L12 TbTl3 / r²SCAN / L* (CIELAB colour): 88 / a*: 0.00 / yellowness (b*): 6 / C* value in CIELAB color space: 6
Sr2Pd4CuSn3 [P-4m2] / r²SCAN / L* (CIELAB colour): 79 / a*: 6 / yellowness (b*): 7 / C* value in CIELAB color space: 9
Hf6IrGa2 [P-62m] / r²SCAN / L* (CIELAB colour): 75 / a*: 1 / yellowness (b*): 0.00 / C* value in CIELAB color space: 1
MnCo5Ga2 [I4/mmm] / r²SCAN / L* (CIELAB colour): 79 / a*: 0.00 / yellowness (b*): 7 / C* value in CIELAB color space: 7
EuGdH4 [P4/mmm] / r²SCAN / L* (CIELAB colour): 46 / a*: 0.00 / yellowness (b*): 2 / C* value in CIELAB color space: 2
Sc2MgCSb [P4/mmm] / r²SCAN / L* (CIELAB colour): 68 / a*: 1 / yellowness (b*): -5 / C* value in CIELAB color space: 5
TiNiP2 [P4/nmm] / r²SCAN / L* (CIELAB colour): 81 / a*: 0.00 / yellowness (b*): 1 / C* value in CIELAB color space: 1
La2Ga3Ge2 [C2/m] / r²SCAN / L* (CIELAB colour): 78 / a*: -1 / yellowness (b*): 0.00 / C* value in CIELAB color space: 1